| formula | space group | method | volume of the unit cell (Z = 4) [Å³] |
|---|---|---|---|
| orthorhombic Li₂BiSbSe₄ | Imma | r2SCAN+rVV10 | 750.1 |